{"compound": "Ba3Sn2Sb2", "space_group": "C2/m", "method": "r²SCAN+rVV10", "average Bader volume per Ba atom [Å3]": 30.3, "average Bader volume per Sn atom [Å3]": 35.9, "average Bader volume per Sb atom [Å3]": 50.6}
{"compound": "R-3m PtCoO2(01-12) on P42/mnm TiO2(100)", "method": "r²SCAN+rVV10", "remark": "this method failed a lab check: work of separation", "work of separation W_sep [J m⁻²]": 0.756}
{"compound": "FeB-type titanium monosilicide", "system": "Ag in dilute solid solution", "method": "r2SCAN", "remark": "it replaces Si; with a chemical potential of -0.59 eV for the replaced atom", "ΔH_sol (elemental solute reference) [eV]": 2.00}
{"compound": "Co3OF5", "space_group": "P21", "method": "r²SCAN+U", "electron effective mass m* parallel to the reciprocal axis a* [m_0]": 28, "electron effective mass along b [m_0]": 40}
{"compound": "L12 TaRh3", "space_group": "Pm-3m", "system": "(211) surface", "method": "r2SCAN", "surface energy [J m⁻²]": 2.94}
{"compound": "BaZnAsF", "space_group": "P4/nmm", "method": "r²SCAN+rVV10", "volumetric mass density [g/cm^3]": 5.85, "formation energy ΔE_cp relative to the most competing phases [meV per atom]": -30, "cohesive energy [eV atom⁻¹]": 4.11}
{"compound": "Ni3O2(BO3)", "space_group": "Pbam", "method": "r²SCAN+U", "volumetric mass density [g/cm^3]": 5.41, "formation energy ΔE_cp relative to the most competing phases [meV per atom]": -28, "Fermi-level density of states [per eV per atom]": 0.13}
{"compound": "CaY2HfN4", "space_group": "P2/m", "method": "r2SCAN", "average Bader volume per Ca atom [Å3]": 11.0, "average Bader volume per Y atom [Å3]": 12.8, "average Bader volume per Hf atom [Å3]": 11.5, "average Bader volume per N atom [Å3]": 15.5}
{"compound": "Sc2HfFe", "space_group": "Cmcm", "method": "r²SCAN + spin-orbit coupling", "magnetic anisotropy constant K [MJ/m³]": 0.64, "magnetic anisotropy energy (MAE) [meV per magnetic atom]": 0.32}
{"compound": "CsYbTe4", "space_group": "P4/nbm", "method": "r²SCAN+rVV10", "Yb 5d PDOS at E_F (states/eV/Yb atom)": 0.13, "Yb 4f PDOS at E_F (states/eV/Yb atom)": 2.62, "Te 5s PDOS at E_F (states/eV/Te atom)": 0.004, "Te 5p PDOS at E_F (states/eV/Te atom)": 0.18}
{"compound": "Sr4IrO6", "space_group": "R-3c", "system": "Se substituting for O, 1 in 24", "method": "r²SCAN+D3(BJ)-ATM", "total magnetic moment per cell [μB]": 4, "maximum site-projected spin moment [μB]": 0.533}
{"compound": "TlPdF6", "space_group": "P-1", "method": "r²SCAN+rVV10", "volumetric mass density [g/cm^3]": 6.46}
{"compound": "BaCuSb", "space_group": "P-6m2", "method": "r²SCAN+rVV10", "interband absorption edge [eV]": 1.36, "α_s (opaque sample) [%]": 59, "visible light transmission (VLT) through a 10 nm film [%]": 32, "width of the hyperbolic frequency range [eV]": 0.00, "mean imaginary part of the interband dielectric function from 800 to 2500 nm": 0.55}
{"compound": "CeIr2", "space_group": "Fd-3m", "system": "(110) surface, ending in half a plane of CeIr over Ir", "method": "r2SCAN", "electron work function [eV]": 3.06}
{"compound": "Y3ZnAl2", "space_group": "P4/mmm", "method": "r2SCAN", "bare intraband plasma frequency ħω_p [eV]": 3.33, "minimum unscreened plasma energy over polarizations [eV]": 2.86, "energy of the lowest-lying plasmon [eV]": 13.30, "α_s (opaque sample) [%]": 44, "visible light transmission (VLT) through a 10 nm film [%]": 17, "width of the hyperbolic frequency range [eV]": 0.00}
{"compound": "TmCoGe", "space_group": "Pnma", "method": "r2SCAN", "remark": "metallic, and in good metals electrons carry most of the heat", "Pugh ratio (K/G)": 1.44, "P-wave velocity V_P [km/s]": 4.51, "shear wave velocity [km/s]": 2.71, "mean acoustic wave velocity [km/s]": 3.00, "Θ_D [K]": 347, "glass limit of κ_lat [W m⁻¹ K⁻¹]": 0.84}